Simulation summary

MgCd2ZnTe4 [I-4, no. 82] by GGA-PBEsol -> conventional cell volume 517.2 Å³, number of formula units Z 2
KAu2PSe4 [I222, no. 23] by BEEF-vdW -> conventional cell volume 485.2 Å³, number of atoms in the cell 16
MoSTe [P6_3mc, no. 186] by PBE+D3(BJ) -> conventional cell volume 121.6 Å³, number of formula units Z 2
Sr2Pd3In [R-3m] by HSE -> conventional cell volume (hexagonal axes, Z = 3) 400.3 Å³
Li4RuO4 [I4/m, no. 87] by SevenNet-l3i5 (machine-learned potential) -> conventional cell volume (18 atoms) 194.0 Å³
LaPtAs [P-6m2, no. 187] by r²SCAN -> conventional cell volume (3 atoms) 67.74 Å³, volume per atom 22.58 Å³
W2O3I4 [C2/m, no. 12] by SCAN+rVV10 -> conventional cell volume (Z = 4) 924.8 Å³
SrCdGe2O6 [R3, no. 146] by HSE -> conventional cell volume (hexagonal axes) 360.3 Å³, number of atoms in the cell 30
Nb3Zn3N [Fd-3m, no. 227] by r²SCAN -> conventional cell volume (112 atoms) 1569 Å³, volume per atom 14.01 Å³
Ba2FeInO5 [Imma] by r2SCAN+U -> conventional cell volume (Z = 4) 572.0 Å³
Mn3Ga [Pm-3m, no. 221] by GGA-PBEsol -> conventional cell volume 45.95 Å³, number of formula units Z 1
Ga5Al2SbAs6 [R3m] by HSE -> conventional cell volume (hexagonal axes) 997.1 Å³, number of formula units Z 3